Computed values

Crystal  Symmetry  Functional  Result
simple cubic Sn  -  DFT (PBE)  unit cell volume 29.30 Å³; number of atoms in the cell 1
V2MnO5  C2/c  r2SCAN+U  unit cell volume 396.5 Å³; number of formula units Z 4; volume per atom 12.39 Å³
vacancy-ordered double perovskite SnRb2Cl6  -  PBEsol+SOC  unit cell volume 1031 Å³; number of atoms in the cell 36
Ga8Au3Ag3Sr2  Immm  MACE-MPA-0 (machine-learned potential)  unit cell volume 694.4 Å³; number of formula units Z 2; volume per atom 21.70 Å³
GaSO4F  C2/m  r2SCAN+rVV10  unit cell volume 340.2 Å³; number of atoms in the cell 28
ScZr4TaSi4  P4/m  DFT (PBEsol)  unit cell volume 177.4 Å³; number of atoms in the cell 10
Ga2FeS5  Pmn2_1  r2SCAN+rVV10  unit cell volume 325.3 Å³; number of formula units Z 2
Sr2InRuO6  P21/c  r2SCAN meta-GGA  unit cell volume 260.6 Å³; number of formula units Z 2; volume per atom 13.03 Å³
SnZn2S4  P-42m  revTPSS  unit cell volume (Z = 1) 152.6 Å³
CuRbCs2O2  P4_2/mnm  r2SCAN+rVV10  unit cell volume 309.7 Å³; number of atoms in the cell 12
niccolite (NiAs)  -  r2SCAN+rVV10  unit cell volume 55.80 Å³; number of atoms in the cell 4
Au4Ir3NiLa8  R-3m  r2SCAN meta-GGA  unit cell volume (hexagonal axes, 48 atoms) 1333 Å³; volume per atom 27.78 Å³
IrNiGeSi  Pmn21  PET-OMat-S (machine-learned potential)  unit cell volume (Z = 2) 114.2 Å³
Ni3LaSi2  P6_3/mmc  r2SCAN meta-GGA  unit cell volume 184.6 Å³; number of formula units Z 2
GaCuNiSr  R3m  r2SCAN-L  unit cell volume (hexagonal axes, Z = 3) 241.1 Å³
CuBrCl  P2_1/m  rVV10  unit cell volume 142.2 Å³; number of formula units Z 2; volume per atom 23.69 Å³
Ga3BP4  R3m  PET-MAD-S 1.6 (machine-learned potential)  unit cell volume (hexagonal axes) 431.6 Å³; number of atoms in the cell 24
TiSnPb2O6  Fm-3m  r2SCAN meta-GGA  unit cell volume (40 atoms) 516.1 Å³
Au5Zn2Al3  P-1  r2SCAN meta-GGA  unit cell volume 338.8 Å³; number of formula units Z 2; volume per atom 16.94 Å³
Ga3InAsSb3  Amm2  DFT (PBEsol)  unit cell volume (16 atoms) 455.8 Å³
ZnRhZrMg  F-43m  PET-OMat-S (machine-learned potential)  unit cell volume (16 atoms) 274.6 Å³
Al3Sr  P6_3/mmc  r2SCAN meta-GGA  unit cell volume (24 atoms) 527.3 Å³
delafossite InAgO2  R-3m  CHGNet 0.3.0 (machine-learned potential)  unit cell volume (hexagonal axes) 185.8 Å³; number of formula units Z 3
U3MnRb2O12  R-3m  r2SCAN+U  unit cell volume (hexagonal axes) 927.7 Å³; number of formula units Z 3
NiZr4Ge  I422  DFT (PBEsol)  unit cell volume 223.3 Å³; number of atoms in the cell 12
Ge3Si5  P-43m  DFT-LDA  unit cell volume 165.0 Å³; number of atoms in the cell 8
SnZn4SiO8  P3m1  DFT (PBEsol)  unit cell volume (14 atoms) 159.9 Å³
InBNP  P-6m2  PET-OMAD-S+D3(BJ) (machine-learned potential)  unit cell volume (Z = 1) 64.24 Å³
OsMgLaPbO6  R3  r2SCAN meta-GGA  unit cell volume (hexagonal axes, 30 atoms) 374.7 Å³; volume per atom 12.49 Å³
Mn3As  Cmcm  r2SCAN meta-GGA  unit cell volume (Z = 4) 237.8 Å³
ScYLa2O6  P1  MACE-MPA-0 (machine-learned potential)  unit cell volume 318.4 Å³; number of formula units Z 2; volume per atom 15.92 Å³
Rb3CsBr4F4  Amm2  r2SCAN meta-GGA  unit cell volume 669.4 Å³; number of formula units Z 2